Calculated properties

At the DFT (r2SCAN) level, barium lanthanum tantalum oxide (Ba2LaTaO6) (No. 148) (-1% biaxial strain parallel to (0001)) shows a computed smallest direct gap of 4.319 eV. According to r²SCAN+U, silver copper iridium chloride (AgCu2IrCl8) (No. 2) has a nearest neighbours (Cu–Cl) of 2.23 Å, a nearest neighbours (Ir–Cl) of 2.32 Å and a nearest neighbours (Ag–Cl) of 2.49 Å.